Eu2Fe17B3 [R-3m] | PBE+U (remark: another spin order may be lower) | magnetic moment 21.82 μB per formula unit
Ba2FeO3 [#71] | hybrid DFT (HSE06) | magnetic moment 0.00 μB per formula unit